Q: What does vdW-DF3-opt2 give for Rb2PbBr4 (C2/m) (remark: doubtful: it includes the strain energy of another functional's geometry)?
A: The formation energy is -1.64 eV per atom.

Q: What does r²SCAN give for Sc4IrGa3 (Pmm2)?
A: The formation energy is -0.76 eV per atom.